First-principles data

crystal & symmetry & case & functional & remark & result \\
\hline
SrCuSF & P4/nmm & (100) slab, d_slab = 9.7 Å & GGA-PBEsol & - & surface ionization potential (IP) 3.8 eV \\
Si0.7B0.15Y0.15O1.85 glass & - & - & r²SCAN+rVV10 & a learned potential made the glass & site-averaged B Born charge 2.19 e; site-averaged O Born charge -1.69 e; site-averaged Si Born charge 3.26 e; site-averaged Y Born charge 3.50 e \\
CuC3N2H4Cl3 & P-1 & - & r²SCAN+rVV10 & - & mean atoms-in-molecules (AIM) charge on Cu 1.01 e; mean atoms-in-molecules (AIM) charge on C 0.34 e; mean atoms-in-molecules (AIM) charge on N -0.84 e; mean atoms-in-molecules (AIM) charge on H 0.37 e; mean atoms-in-molecules (AIM) charge on Cl -0.60 e \\
RbLiSeO3·2H2O & P1 & - & r²SCAN & - & Rb-site V_zz 4.51 ×10²¹ V/m²; rubidium electric field gradient (EFG) asymmetry parameter 0.52; magnitude of e²qQ/h at the Rb site 14.6 MHz; frequency of the uppermost Rb NQR line 7.60 MHz; Li-site V_zz 0.08 ×10²¹ V/m²; lithium electric field gradient (EFG) asymmetry parameter 0.55 \\
silicon aluminum zirconium oxynitride glass (Si0.56Al0.37Zr0.07O1.656N0.106) & - & - & r²SCAN+rVV10 & a learned potential made the glass; this method failed its lab check; its conductivities tend to be low & k_AF (T = 600 K) 1.19 W m-1 K-1 \\
α-quartz SiO2 & P3221 & pair made of a substitutional carbon impurity at the oxygen site and fluorine at an interstitial site & HSE & C_O–F_i(-3) can rearrange into a lower defect; C_O–F_i(-3) may not be converged; C_O–F_i can rearrange into a lower defect & metastable ε(−3/−2) − E_v 5.61 eV; metastable E_c − ε(−3/−2) 2.17 eV \\
Ca(N3)2 & Fddd & - & r²SCAN & - & closest N–N contact distance 1.17 Å; shortest Ca–N distance 2.53 Å \\
Ca5MgGa6 intermetallic & Immm & - & r²SCAN & - & unscreened Drude plasma energy 3.82 eV; lowest bare plasma energy over all polarisations 3.01 eV; lowest plasmon energy ħω_pl 12.18 eV; −ε′/ε″ (633 nm) 0.86; solar absorptance α_s (opaque) 31 %; daylight transmittance of a 10 nm film 33 % \\
zinc-blende GeSi & - & hydrogen at an interstitial site & the study of a defect (r²SCAN, against HSE06's band edges) & - & defect formation energy at mid-gap under the most favorable growth conditions 2.11 eV \\
Cu(SO2)2(PF6)2 & Fdd2 & - & r²SCAN & - & S-site V_zz -17.4 ×10²¹ V/m²; sulfur electric field gradient (EFG) asymmetry parameter 0.47; magnitude of e²qQ/h at the S site 29.2 MHz; frequency of the uppermost S NQR line 15.1 MHz \\
rubidium barium zinc fluoride Rb2BaZn3F12 & R-3m & - & r²SCAN & - & density of states at the Fermi level 0.21 per eV per atom \\
MnNi5 & P4/mmm & - & r²SCAN & - & ⟨V_Bader⟩(Mn) 10.6 Å3; ⟨V_Bader⟩(Ni) 11.0 Å3 \\